Computed values

r2SCAN gives samarium bismuthide [Fm-3m] (remark: 4f moments left out) a total spin moment of 0.00 μB per formula unit.